At the MACE-MPA-0 (machine-learned potential) level, PdPtCu2O4 (space group P2/m, #10) shows a volume of the conventional unit cell of 91.66 Å³ and a number of formula units Z of 1.
At the r2SCAN+rVV10 level, gamma-CuBr (space group F-43m, #216) shows a conventional cell volume (Z = 4) of 177.2 Å³.
At the MACE-MPA-0 (machine-learned potential) level, BaCu2GeS4 (space group I-42m) shows a unit cell volume (16 atoms) of 354.1 Å³.
At the r²SCAN level, Mg3ZrO5 (space group C2/m) shows a unit cell volume of 1418 Å³, a number of atoms in the cell of 144 and a volume per atom of 9.850 Å³.
At the r²SCAN level, ScPd2Zn (space group I4/mmm, #139) shows a unit cell volume of 124.8 Å³, a number of atoms in the cell of 8 and a volume per atom of 15.60 Å³.
At the PET-OMAD-S (machine-learned potential) level, anatase-type ZrO2 (space group I41/amd, #141) shows a conventional cell volume (12 atoms) of 169.9 Å³ and a volume per atom of 14.16 Å³.
At the r2SCAN+D3(BJ) level, AgInO2 (space group P4/mmm) shows a unit-cell volume (Z = 1) of 57.23 Å³ and a volume per atom of 14.31 Å³.
According to r2SCAN+U, PbMnFe4O8 (space group P31m, #157) has a unit cell volume (Z = 1) of 181.2 Å³.